Calculated properties

| compound | space group | functional | result |
|---|---|---|---|
| zinc-blende CdS | - | PBE+D3(BJ) | unit-cell volume (Z = 4) 201.2 Å³ |
| wurtzite CdTe | - | LDA | unit-cell volume (Z = 2) 130.3 Å³; volume per atom 32.56 Å³ |
| monoclinic Ca₂ScTaO₆ | P2₁/c | r²SCAN | conventional cell volume (Z = 2) 243.8 Å³; volume per atom 12.19 Å³ |
| Sr2ZnPtO6 | P21/c | r²SCAN | unit cell volume 248.4 Å³; number of formula units Z 2 |
| GeSn5C2 | R3m | HSE06 | unit cell volume (hexagonal axes) 529.9 Å³; number of formula units Z 3 |
| B2 ZrRu | - | PBEsol | cell volume V (2 atoms) 33.74 Å³; volume per atom 16.87 Å³ |
| tetragonal NiCuAl₂ | P4/mmm | AM05 | cell volume 48.98 Å³; number of atoms in the cell 4 |
| monoclinic InGa₃BP₅ | Cm | PBEsol | cell volume 386.9 Å³; number of formula units Z 2; volume per atom 19.35 Å³ |
| orthorhombic NbW₃S₄Se₄ | Imm2 | r2SCAN+D3(BJ) | unit cell volume (24 atoms) 470.7 Å³ |
| orthorhombic HfNbB₂ | Amm2 | r²SCAN | unit cell volume 96.96 Å³; number of formula units Z 2; volume per atom 12.12 Å³ |
| 3R-CaSi₂ | R-3m | SevenNet-0 (machine-learned potential) | unit-cell volume (hexagonal axes, 9 atoms) 203.5 Å³; volume per atom 22.61 Å³ |
| rhombohedral Fe₂Co₄InSb | R-3m | PBE | unit cell volume (hexagonal axes) 323.6 Å³; number of formula units Z 3; volume per atom 13.48 Å³ |
| tetragonal Pt₄GaSn | P4/mmm | PBEsol | unit-cell volume (6 atoms) 106.2 Å³ |
| In3Al2As2Sb3 | Imm2 | PET-OMAD-S (machine-learned potential) | volume of the unit cell 591.6 Å³; number of formula units Z 2 |
| kolymite (Cu₇Hg₆) | - | r²SCAN | unit cell volume (52 atoms) 848.1 Å³ |
| cubic Mo₂NiGa | F-43m | LDA | unit cell volume 218.4 Å³; number of formula units Z 4 |
| orthorhombic ordered Ta₀.₅Nb₀.₅B | Amm2 | r²SCAN | unit cell volume (8 atoms) 90.56 Å³ |
| Y2Co3Al | R-3m | PBEsol | volume of the unit cell (hexagonal axes, 18 atoms) 276.6 Å³; volume per atom 15.37 Å³ |
| Hf2Zr3Ge5 | Pnma | r²SCAN | unit cell volume 741.6 Å³; number of atoms in the cell 40 |
| KNbO3 | Pm-3m | r²SCAN | unit-cell volume (Z = 1) 63.80 Å³ |
| trigonal Cd₂SbCl | P3m1 | PBE | cell volume (Z = 1) 137.4 Å³ |
| Al3GaS2Se4 | P1 | PET-MAD-S 1.6 (machine-learned potential) | cell volume (10 atoms) 243.0 Å³ |
| L21 Cu₂ZrIn | - | PBEsol | unit cell volume (Z = 4) 255.2 Å³ |
| monoclinic CrReS₄ | P2/m | PBE | volume of the conventional unit cell 91.69 Å³; number of atoms in the cell 6 |